Calculated properties

At the hybrid DFT (HSE06) level, MgSF (C2/m) shows a conventional cell volume of 204.1 Å³ and a number of atoms in the cell of 12.

At the DFT (r2SCAN) level, ZrAuLi (I4mm) shows a conventional cell volume of 106.6 Å³ and a number of formula units Z of 2.

At the hybrid DFT (HSE06) level, Nb4Co (I4/m) shows a conventional cell volume (Z = 2) of 163.3 Å³ and a volume per atom of 16.33 Å³.

At the DFT (r2SCAN) level, strontium orthogermanate (#14) shows a conventional cell volume (28 atoms) of 419.5 Å³.

According to r2SCAN+U, lithium manganese(III) oxide (#141) has a conventional cell volume (16 atoms) of 142.2 Å³.

At the GFN1-xTB (tight binding) level, titanium (#191) shows a conventional cell volume (3 atoms) of 54.79 Å³ and a volume per atom of 18.26 Å³.

According to HSEsol, HgBeGeSiAs4 (#82) has a conventional cell volume of 340.6 Å³ and a number of formula units Z of 2.

According to MACE-MPA-0 (machine-learned potential), PtPd6Cd (P4/mmm) has a conventional cell volume (Z = 1) of 127.6 Å³.

According to DFT (r2SCAN), CuPtYCa (#216) has a conventional cell volume of 333.1 Å³ and a number of atoms in the cell of 16.

According to HISS, MgY4Zn2Al (R-3m) has a conventional cell volume (hexagonal axes, Z = 3) of 584.0 Å³ and a volume per atom of 24.33 Å³.

At the DFT (r2SCAN) level, rock salt thorium monocarbide (#225) shows a conventional cell volume of 154.3 Å³ and a number of atoms in the cell of 8.

At the DFT (r2SCAN) level, Hf2Rh6C (Fm-3m) shows a conventional cell volume (Z = 4) of 506.1 Å³.

At the DFT (PBEsol) level, Ni2MnSi (#225) shows a conventional cell volume (Z = 4) of 177.5 Å³ and a volume per atom of 11.10 Å³.

At the r2SCAN+rVV10 level, OsNa2Cl6 (#148) (remark: doubtful) shows a conventional cell volume (hexagonal axes, Z = 3) of 633.0 Å³.

At the DFT (PBEsol) level, NdFeO3 (Pm-3m) (remark: not the ground state) shows a conventional cell volume of 53.47 Å³, a number of atoms in the cell of 5 and a volume per atom of 10.69 Å³.

At the Stillinger-Weber (force field) level, Hg3Cd5S7Se (#160) shows a conventional cell volume (hexagonal axes) of 1214 Å³ and a number of formula units Z of 3.